{"formula": "Ga2Ni5Mn", "sg": "I4/mmm", "xc": "PBEsol+SOC", "remark": "not the ground state", "total spin moment [μB/formula unit]": 4.69}
{"formula": "BaAg6F12", "sg": "R-3m", "xc": "r²SCAN", "magnetic moment per formula unit [μB]": 0.00}
{"formula": "CsRuC3N3", "sg": "I-43m", "xc": "r²SCAN+rVV10", "total moment μ_tot [μB per formula unit]": 0.00}
{"formula": "CuMn4O8", "sg": "C2/m", "xc": "GGA-PBEsol", "total magnetic moment per formula unit [μB]": 11.00}
{"formula": "Ga3Co2", "sg": "P-3m1", "xc": "r²SCAN", "remark": "the magnetic order is undecided", "magnetic moment [μB/formula unit]": 1.31}
{"formula": "Ni9V2Sc", "sg": "P4/mmm", "xc": "r²SCAN", "magnetic moment [μB/formula unit]": 0.00}
{"formula": "NbYCa2O6", "sg": "P2_1/c", "xc": "r²SCAN", "total magnetic moment [μB/formula unit]": 0.00}
{"formula": "FeBaTeO6", "sg": "C2/c", "xc": "r²SCAN+U", "remark": "the magnetic order is undecided", "total spin moment per formula unit [μB]": 4.00}
{"formula": "GdNiAl4Ge2", "sg": "R-3m", "xc": "r²SCAN", "net magnetic moment [μB/formula unit]": 0.00}
{"formula": "WZr7Sr8O24", "sg": "P-1", "xc": "r²SCAN0", "net moment [μB/formula unit]": 0.00}
{"formula": "cubic UO2", "xc": "revPBE+D3", "magnetic moment per formula unit [μB]": 2.00}
{"formula": "rhombohedral CrLaO3", "xc": "r²SCAN+U", "magnetic moment per formula unit [μB]": 0.00}
{"formula": "FeLi2O3", "sg": "C2/m", "xc": "r²SCAN+U", "magnetic moment [μB per formula unit]": 2.00}
{"formula": "Mn2Na3O5", "sg": "P1", "xc": "r²SCAN+U", "net magnetic moment [μB/formula unit]": 7.0}
{"formula": "Sc3RuC4", "sg": "Immm", "xc": "r²SCAN", "total moment μ_tot [μB per formula unit]": 0.00}
{"formula": "ZnMnS2", "sg": "P-4m2", "xc": "HSE", "total magnetic moment [μB per formula unit]": 0.00}
{"formula": "Ni3Rb2Se4", "sg": "P6_3/mmc", "xc": "GGA-PBE", "total magnetization per formula unit [Bohr magnetons]": 0.00}
{"formula": "CrAl3O6", "sg": "R3", "xc": "r²SCAN", "magnetic moment [μB/formula unit]": 0.00}
{"formula": "CsSn", "sg": "I-4", "xc": "r²SCAN", "magnetic moment [μB per formula unit]": 0.00}
{"formula": "PuSc2Tl3Se6", "sg": "C2/m", "xc": "r²SCAN+rVV10", "net magnetic moment [μB per formula unit]": 0.00}
{"formula": "SnAlF5", "sg": "C2/m", "xc": "r²SCAN", "net magnetic moment [μB/formula unit]": 0.00}
{"formula": "Zn2FePd", "sg": "P4/mmm", "xc": "GGA-PBE", "remark": "another spin order may be lower", "total spin moment per formula unit [μB]": 2.24}
{"formula": "Cu2OBr2", "sg": "Pmmm", "xc": "r²SCAN+D4", "remark": "another spin order may be lower", "total magnetic moment per formula unit [μB]": 1.23}
{"formula": "InPu2Ge", "sg": "P4/mmm", "xc": "r²SCAN", "remark": "not the ground state", "total spin moment [μB/formula unit]": 0.00}
{"formula": "Sc2MnFeAu8", "sg": "I4/mmm", "xc": "r²SCAN", "remark": "another spin order may be lower", "total spin moment [μB per formula unit]": 7.72}
{"formula": "MnCrB8", "sg": "C2/m", "xc": "GGA-PBEsol", "remark": "another spin order may be lower", "magnetic moment per formula unit [μB]": 0.52}
{"formula": "PuRb3F7", "sg": "Cm", "xc": "r²SCAN+U", "magnetic moment [μB per formula unit]": 4.00}
{"formula": "Ti2Fe4O9", "sg": "P1", "xc": "r²SCAN+U", "magnetic moment [μB per formula unit]": 0.00}
{"formula": "Nd2Fe4Ir13", "sg": "R3m", "xc": "r²SCAN", "remark": "4f moments left out", "total magnetic moment [μB per formula unit]": 0.00}
{"formula": "Li3Pt4Mn", "sg": "Pmmm", "xc": "GGA-PBEsol", "remark": "another spin order may be lower", "net magnetic moment [μB per formula unit]": 4.08}
{"formula": "Cs2SbBr6", "sg": "Fm-3m", "xc": "r²SCAN", "total spin moment [μB/formula unit]": 0.00}
{"formula": "Cu2ScLaSi2", "sg": "P-3m1", "xc": "r²SCAN", "total spin moment per formula unit [μB]": 0.00}